rubidium yttrium neptunium oxide (Rb₂YNp₃O₁₂) in #12 / DFT (r2SCAN) / calculated band gap with SOC 0.00 eV